* KNiCl3 (space group I4/mcm): r2SCAN+U+rVV10 magnetic moment 0.00 μB per formula unit
* K2SnP2 (space group Ibam): r2SCAN+rVV10 magnetic moment 0.00 μB per formula unit